Calculated properties

Formula  Symmetry  Case  Functional  Remark  net spin magnetic moment per cell [μ_B]  Maximum atom-resolved spin moment [μ_B]
rhombohedral calcium gadolinium oxide Ca3Gd4O9  R3  indium substituting for calcium (site 3 of 3), 1 in 6  r²SCAN  doubtful  56.12  6.764
tetragonal intermetallic Fe4CoNi3  I4/mmm  -  r²SCAN  -  60.85  2.981